Crystal  Theory  Remark  Gate threshold voltage shift [V]  Thickness gain [Å]  Energy relative to the crystalline oxide, normalised per cation [eV]
a-SiO₂/largely crystalline HfO₂ with an oxide layer holding 10.9×10¹⁴ Ba cations per cm²  r²SCAN  a learned potential made the glass; this method failed its lab check  -1.905  4.693  -1.167